Calculations on ZrTa in P4/nmm with DFT (r2SCAN) yield a colour CIELAB (L*) of 78, a colour CIELAB (a*) of 7, a colour CIELAB (b*) of 6 and a colour CIELAB (C*) of 9.
With r²SCAN+rVV10, we obtain for orthorhombic Y$_{2}$GaSb in Cmcm, No. 63 a colour CIELAB (L*) of 71, a colour CIELAB (a*) of -2, a colour CIELAB (b*) of 3 and a colour CIELAB (C*) of 3.
With DFT (r2SCAN), we obtain for monoclinic Hf$_{8}$C$_{3}$N$_{4}$ in C2/m, No. 12 a colour CIELAB (L*) of 77, a colour CIELAB (a*) of -2, a colour CIELAB (b*) of 12 and a colour CIELAB (C*) of 12.
With DFT (r2SCAN), we obtain for orthorhombic ordered ScMg$_{2.5}$Zn$_{0.5}$ in Amm2, No. 38 a colour CIELAB (L*) of 82, a colour CIELAB (a*) of 0.00, a colour CIELAB (b*) of 9 and a colour CIELAB (C*) of 9.